- TaNb2C2 [C2/c]: r2SCAN bulk elastic modulus 243 GPa
- BaSrAg2S2Se [Cm]: PET-OMat-S (machine-learned potential) bulk elastic modulus 40 GPa